crystal  space group  case  theory  spectral width of the emission at room temperature (e⁻ capture, initial q = -1) [eV]
ordered Mg0.5Zn0.5Se  #156  Vac_Zn  r²SCAN+rVV10 with HSE06 band edges  0.37